Computed values

Formula  Space group  System  Functional  Remark  Result
Ag2SiTe3  Cmc21  electrons  r2SCAN with spin–orbit coupling  The undoped crystal's own electrons and holes change the coefficient by 10 μV/K or more up to 10¹⁹ per cm³ at 900 K, and the second set's often at heavier doping and lower temperature too. Those values hang on the gap, and on giving electrons and holes the same relaxation time. r2SCAN usually makes a gap too narrow. HSE06 gives these bands a gap of 1.12 eV  maximum power factor per unit relaxation time (PF/τ) at room temperature 12 ×10¹⁰ W/(m K² s); maximum power factor per unit relaxation time (PF/τ) at 600 K 24 ×10¹⁰ W/(m K² s); maximum power factor per unit relaxation time (PF/τ) at 900 K 31 ×10¹⁰ W/(m K² s)
Au₃ScO₆  No. 2  hole-type charge carriers  r2SCAN with spin–orbit coupling  The undoped crystal's own electrons and holes change the coefficient by 10 μV/K or more up to 10¹⁸ per cm³ at 900 K, and the second set's often at heavier doping and lower temperature too. Those values hang on the gap, and on giving electrons and holes the same relaxation time. r2SCAN usually makes a gap too narrow. HSE06 gives these bands a gap of 2.52 eV  maximum power factor per unit relaxation time (PF/τ) at room temperature 10 ×10¹⁰ W/(m K² s); maximum power factor per unit relaxation time (PF/τ) at 600 K 26 ×10¹⁰ W/(m K² s); maximum power factor per unit relaxation time (PF/τ) at 900 K 33 ×10¹⁰ W/(m K² s)
HfTi₂N₄  No. 63  hole-type charge carriers  HSE06 with spin–orbit coupling  -  maximum power factor per unit relaxation time (PF/τ) at room temperature 3.2 ×10¹⁰ W/(m K² s); maximum power factor per unit relaxation time (PF/τ) at 600 K 12 ×10¹⁰ W/(m K² s); maximum power factor per unit relaxation time (PF/τ) at 900 K 23 ×10¹⁰ W/(m K² s)
CdC6O4Cl2·3H2O  C2/c  electrons  r2SCAN with spin–orbit coupling  The undoped crystal's own electrons and holes change the coefficient by 10 μV/K or more up to 10¹⁸ per cm³ at 900 K, and the second set's often at heavier doping and lower temperature too. Those values hang on the gap, and on giving electrons and holes the same relaxation time. r2SCAN usually makes a gap too narrow. HSE06 gives these bands a gap of 2.11 eV; The electrons are so heavy that they may hop rather than move in bands, which the calculation assumes  maximum power factor per unit relaxation time (PF/τ) at room temperature 5.4 ×10¹⁰ W/(m K² s); maximum power factor per unit relaxation time (PF/τ) at 600 K 4.9 ×10¹⁰ W/(m K² s); maximum power factor per unit relaxation time (PF/τ) at 900 K 3.9 ×10¹⁰ W/(m K² s)
BiPdSbO6  P312  electrons  HSE06 with spin–orbit coupling  -  maximum power factor per unit relaxation time (PF/τ) at room temperature 3.0 ×10¹⁰ W/(m K² s); maximum power factor per unit relaxation time (PF/τ) at 600 K 13 ×10¹⁰ W/(m K² s); maximum power factor per unit relaxation time (PF/τ) at 900 K 25 ×10¹⁰ W/(m K² s)
CdAlSbTe  R3m  holes  r2SCAN with spin–orbit coupling  -  largest ratio of power factor to scattering time at room temperature with a thermopower of at least 100 μV/K in magnitude 4.4 ×10¹⁰ W/(m K² s)
In₂GeS  No. 122  hole-type charge carriers  r2SCAN with spin–orbit coupling  The undoped crystal's own electrons and holes change the coefficient by 10 μV/K or more up to 10¹⁹ per cm³ at 600 K and up to 10²⁰ at 900 K, and the second set's often at heavier doping and lower temperature too. Those values, of which some even have their sign reversed, hang on the gap, and on giving electrons and holes the same relaxation time. r2SCAN usually makes a gap too narrow. HSE06 gives these bands a gap of 0.70 eV  maximum power factor per unit relaxation time (PF/τ) at room temperature 25 ×10¹⁰ W/(m K² s); maximum power factor per unit relaxation time (PF/τ) at 600 K 57 ×10¹⁰ W/(m K² s); maximum power factor per unit relaxation time (PF/τ) at 900 K 76 ×10¹⁰ W/(m K² s)
S  No. 154  negative charge carriers (e⁻)  r2SCAN with spin–orbit coupling  -  maximum power factor per unit relaxation time (PF/τ) at room temperature 13 ×10¹⁰ W/(m K² s); maximum power factor per unit relaxation time (PF/τ) at 600 K 26 ×10¹⁰ W/(m K² s); maximum power factor per unit relaxation time (PF/τ) at 900 K 37 ×10¹⁰ W/(m K² s)